We ran r2SCAN meta-GGA on tetragonal Y2Rh4Ga3Ge (space group P-4m2) and found that its Y 4d PDOS at E_F (states/eV/Y atom) is 0.68, its Rh 4d PDOS at E_F (states/eV/Rh atom) is 0.42, its Ga 4s PDOS at E_F (states/eV/Ga atom) is 0.037, its Ga 4p PDOS at E_F (states/eV/Ga atom) is 0.38, its Ge 4s PDOS at E_F (states/eV/Ge atom) is 0.032 and its Ge 4p PDOS at E_F (states/eV/Ge atom) is 0.58.
We ran r2SCAN meta-GGA on monoclinic La6C2NSe3 (space group C2/m) and found that its La 5d PDOS at E_F (states/eV/La atom) is 0.37, its La 4f PDOS at E_F (states/eV/La atom) is 0.033, its C 2p PDOS at E_F (states/eV/C atom) is 0.062, its N 2p PDOS at E_F (states/eV/N atom) is 0.026 and its Se 4p PDOS at E_F (states/eV/Se atom) is 0.039.
When rhombohedral La4Sc (space group R-3m) is calculated with r2SCAN meta-GGA, the La 5d PDOS at E_F (states/eV/La atom) is 0.82, the La 4f PDOS at E_F (states/eV/La atom) is 0.11 and the Sc 3d PDOS at E_F (states/eV/Sc atom) is 1.10.
When cubic LaYIr4 (space group F-43m) is calculated with r2SCAN meta-GGA, the La 5d PDOS at E_F (states/eV/La atom) is 0.40, the La 4f PDOS at E_F (states/eV/La atom) is 0.028, the Y 4d PDOS at E_F (states/eV/Y atom) is 0.16 and the Ir 5d PDOS at E_F (states/eV/Ir atom) is 0.41.
We ran r2SCAN meta-GGA on trigonal Ca2RuZn6 (space group P-3m1) and found that its Ca 3d PDOS at E_F (states/eV/Ca atom) is 0.40, its Ru 4d PDOS at E_F (states/eV/Ru atom) is 0.80 and its Zn 3d PDOS at E_F (states/eV/Zn atom) is 0.009.
When hexagonal YNi2Al (space group P6_3/mmc) is calculated with r2SCAN meta-GGA, the Y 4d PDOS at E_F (states/eV/Y atom) is 0.50, the Ni 3d PDOS at E_F (states/eV/Ni atom) is 0.34 and the Al 3p PDOS at E_F (states/eV/Al atom) is 0.54.
When Sb17S27 (space group P1) is calculated with r2SCAN+rVV10, the Sb 5s PDOS at E_F (states/eV/Sb atom) is 0.093, the Sb 5p PDOS at E_F (states/eV/Sb atom) is 0.029 and the S 3p PDOS at E_F (states/eV/S atom) is 0.17.
We ran r2SCAN meta-GGA on Hf4Ir7Ga6 (space group Im-3m) and found that its Hf 5d PDOS at E_F (states/eV/Hf atom) is 0.60, its Ir 5d PDOS at E_F (states/eV/Ir atom) is 1.01, its Ga 4s PDOS at E_F (states/eV/Ga atom) is 0.010 and its Ga 4p PDOS at E_F (states/eV/Ga atom) is 0.31.
When monoclinic La2RuAuIn (space group P2_1/m) is calculated with r2SCAN meta-GGA, the La 5d PDOS at E_F (states/eV/La atom) is 0.52, the La 4f PDOS at E_F (states/eV/La atom) is 0.065, the Ru 4d PDOS at E_F (states/eV/Ru atom) is 0.46, the Au 5d PDOS at E_F (states/eV/Au atom) is 0.045, the In 5s PDOS at E_F (states/eV/In atom) is 0.063 and the In 5p PDOS at E_F (states/eV/In atom) is 0.48.
When orthorhombic Sr3Zn4Ge4 (space group Immm) is calculated with r2SCAN meta-GGA, the Sr 4d PDOS at E_F (states/eV/Sr atom) is 0.41, the Zn 3d PDOS at E_F (states/eV/Zn atom) is 0.009, the Ge 4s PDOS at E_F (states/eV/Ge atom) is 0.008 and the Ge 4p PDOS at E_F (states/eV/Ge atom) is 0.25.
When rhombohedral La3Pt7Cu2 (space group R-3m) is calculated with r2SCAN meta-GGA, the La 5d PDOS at E_F (states/eV/La atom) is 0.58, the La 4f PDOS at E_F (states/eV/La atom) is 0.077, the Pt 5d PDOS at E_F (states/eV/Pt atom) is 0.28 and the Cu 3d PDOS at E_F (states/eV/Cu atom) is 0.12.
We ran r2SCAN meta-GGA on monoclinic Pd6Pt3Al (space group P2_1/m) and found that its Pd 4d PDOS at E_F (states/eV/Pd atom) is 0.91, its Pt 5d PDOS at E_F (states/eV/Pt atom) is 1.47 and its Al 3p PDOS at E_F (states/eV/Al atom) is 0.17.
We ran r2SCAN meta-GGA on orthorhombic La2Ag2Si3 (space group Cmcm) and found that its La 5d PDOS at E_F (states/eV/La atom) is 0.33, its La 4f PDOS at E_F (states/eV/La atom) is 0.071, its Ag 4d PDOS at E_F (states/eV/Ag atom) is 0.038 and its Si 3p PDOS at E_F (states/eV/Si atom) is 0.16.
When rhombohedral Cm2TeI2 (space group R-3m) is calculated with r2SCAN+rVV10, the Fermi-level density of states projected onto Cm 6d orbitals (eV⁻¹ per Cm atom) is 0.57, the Fermi-level density of states projected onto Cm 5f orbitals (eV⁻¹ per Cm atom) is 0.28, the Te 5s PDOS at E_F (states/eV/Te atom) is 0.001, the Te 5p PDOS at E_F (states/eV/Te atom) is 0.021 and the I 5p PDOS at E_F (states/eV/I atom) is 0.029.
We ran r2SCAN+rVV10 on orthorhombic Cs2Zn3GeAs4 (space group C222) and found that its Zn 3d PDOS at E_F (states/eV/Zn atom) is 0.007, its Ge 4s PDOS at E_F (states/eV/Ge atom) is 0.031, its Ge 4p PDOS at E_F (states/eV/Ge atom) is 0.002, its As 4s PDOS at E_F (states/eV/As atom) is 0.00 and its As 4p PDOS at E_F (states/eV/As atom) is 0.16.
We ran r2SCAN meta-GGA on NbMn4Zn (space group F-43m) and found that its Nb 4d PDOS at E_F (states/eV/Nb atom) is 0.56, its Mn 3d PDOS at E_F (states/eV/Mn atom) is 0.51 and its Zn 3d PDOS at E_F (states/eV/Zn atom) is 0.013.
When orthorhombic Ti2WGe6 (space group C222) is calculated with r2SCAN meta-GGA, the Ti 3d PDOS at E_F (states/eV/Ti atom) is 0.59, the W 5d PDOS at E_F (states/eV/W atom) is 0.51, the Ge 4s PDOS at E_F (states/eV/Ge atom) is 0.015 and the Ge 4p PDOS at E_F (states/eV/Ge atom) is 0.086.
When RhCu8 (space group I4/mmm) is calculated with r2SCAN meta-GGA, the Rh 4d PDOS at E_F (states/eV/Rh atom) is 0.80 and the Cu 3d PDOS at E_F (states/eV/Cu atom) is 0.14.
We ran r2SCAN meta-GGA on La3Ni7Ru2 (space group R-3m) and found that its La 5d PDOS at E_F (states/eV/La atom) is 0.28, its La 4f PDOS at E_F (states/eV/La atom) is 0.030, its Ni 3d PDOS at E_F (states/eV/Ni atom) is 0.50 and its Ru 4d PDOS at E_F (states/eV/Ru atom) is 0.54.
When monoclinic BaUTe4 (space group C2/m) is calculated with r2SCAN+rVV10, the Ba 5d PDOS at E_F (states/eV/Ba atom) is 0.040, the U 6d PDOS at E_F (states/eV/U atom) is 0.065, the U 5f PDOS at E_F (states/eV/U atom) is 1.88, the Te 5s PDOS at E_F (states/eV/Te atom) is 0.008 and the Te 5p PDOS at E_F (states/eV/Te atom) is 0.15.
We ran r2SCAN meta-GGA on tetragonal Mg3Ag5 (space group P4/mmm) and found that its Ag 4d PDOS at E_F (states/eV/Ag atom) is 0.028.
We ran r2SCAN meta-GGA on hexagonal VCoGa (space group P-62m) and found that its V 3d PDOS at E_F (states/eV/V atom) is 0.60, its Co 3d PDOS at E_F (states/eV/Co atom) is 0.44, its Ga 4s PDOS at E_F (states/eV/Ga atom) is 0.005 and its Ga 4p PDOS at E_F (states/eV/Ga atom) is 0.11.
We ran r2SCAN+rVV10 on orthorhombic CaIn2Bi2 (space group Cmcm) and found that its Ca 3d PDOS at E_F (states/eV/Ca atom) is 0.27, its In 5s PDOS at E_F (states/eV/In atom) is 0.14, its In 5p PDOS at E_F (states/eV/In atom) is 0.22, its Bi 6s PDOS at E_F (states/eV/Bi atom) is 0.024 and its Bi 6p PDOS at E_F (states/eV/Bi atom) is 0.50.
We ran r2SCAN meta-GGA on monoclinic Rh3Pd2Pt3 (space group C2/m) and found that its Rh 4d PDOS at E_F (states/eV/Rh atom) is 1.95, its Pd 4d PDOS at E_F (states/eV/Pd atom) is 1.04 and its Pt 5d PDOS at E_F (states/eV/Pt atom) is 1.21.